* Ga1 Mg3 Pd12 (space group P4/mmm, No. 123), copper substitutional on palladium (site 4 of 5), 1/24 substitution: PBEsol electronic density of states near the Fermi level (within about 0.4 eV) 0.786 states/eV per atom
* P42/mnm SnO2(100) on Cmce KO(110): r²SCAN+rVV10 ideal work of separation 0.718 J m⁻², closest atomic contact across the interface 2.69 Å, dipole potential step across the interface 3.06 eV
* Bi3 Sb1 Tl4 (space group P-43m, No. 215): r²SCAN+rVV10 net magnetic moment μ 0.00 μB/atom
* Mg3Ag7In2 (space group I4/mmm): r²SCAN orbital-resolved DOS at E_F for Ag 4d (eV⁻¹ per Ag atom) 0.034, orbital-resolved DOS at E_F for In 5s (eV⁻¹ per In atom) 0.075, orbital-resolved DOS at E_F for In 5p (eV⁻¹ per In atom) 0.50
* Ca1 Ni1 O4 Rh1 (space group C2/c, No. 15): r²SCAN+U G 46.7 GPa, elastic modulus 125 GPa, Poisson ratio 0.33, ρ 5.48 g/cm³, bulk modulus 110 GPa, universal anisotropy index (5G_V/G_R + K_V/K_R − 6) 1.3
* Al2 Ca1 Ir1 Rh1 (space group P4/nmm, No. 129): r²SCAN DOS at E_F 0.34 per eV per atom
* (001) Cl2 Se3 Zn4 surface (space group P2₁, No. 4): r²SCAN+rVV10 surface ionization potential (semilocal DFT) 6.55 eV, surface electron affinity (semilocal DFT) 4.55 eV
* F6 Pd1 Sr1 (space group R-3, No. 148): HSE06 theoretical electronic band gap 4.35 eV
* Au4 Pd4 Ti1 (space group I4/mmm, No. 139): r²SCAN R at λ = 450 nm 67 %, R at λ = 550 nm 63 %, R at λ = 633 nm 70 %, R at λ = 650 nm 70 %
* Ba1 Ga1 H1 Sn1 (space group P3m1, No. 156): HSE06+SOC thermopower S (undoped, a direction, 600 K) -2 μV/K, thermopower S (undoped, a direction, 900 K) -62 μV/K, c-axis Seebeck coefficient α_c (undoped, T = 600 K) -217 μV/K, c-axis Seebeck coefficient α_c (undoped, T = 900 K) -234 μV/K
* Ga1 Rh1 Y1 (space group Pnma, No. 62): r²SCAN electric field gradient V_zz at Y 2.90 ×10²¹ V/m², asymmetry parameter η of the Y EFG tensor 0.32, electric field gradient V_zz at Rh 10.6 ×10²¹ V/m², asymmetry parameter η of the Rh EFG tensor 0.13, electric field gradient V_zz at Ga 5.35 ×10²¹ V/m², asymmetry parameter η of the Ga EFG tensor 0.85
* YSc5N6 (space group C2/m): r²SCAN frequency of the most intense IR-active phonon 234 cm-1, integrated molar absorption coefficient of the strongest IR band 6730 km/mol, total IR intensity 28222 km/mol, largest ω_LO among the polar modes 647 cm-1